With r2SCAN, we obtain for a (11-2) slab of monoclinic potassium tetrafluoroargentate(II) a specific surface energy of 0.31 J/m2.

With r2SCAN+rVV10, we obtain for Ba2Bi(112) (space group #139) a specific surface energy of 0.51 J/m2.